Simulation summary

When CaC2 (I4/mmm) at ambient pressure is measured, a = 3.88 Å. When CaC2 (tetragonal, I4/mmm) at ambient pressure is measured, the density is 2.22 g/cm³ (298 K). We ran PBEsol on CaC2 (I4/mmm) (under 10 GPa) and found that its a-axis lattice constant is 3.633 Å, its c lattice constant is 6.182 Å, its crystallographic density Dx is 2.609 g/cm^3, its mean nearest-neighbour distance is 1.658 Å, its shortest C nearest-neighbour distance is 1.256 Å and its longest C–neighbour distance in the first coordination sphere is 1.256 Å.